DFT results

We ran LDA on Al2PSb (P-4m2) and found that its calculated E_gap is 0.6 eV.